Calculations on ScZr3C (space group Pm-3m) (on the lattice of ScZr3O) with MACE-MPA-0 (machine-learned potential) yield a softest optical mode frequency at q = 0 (negative if unstable) of 127.3 1/cm.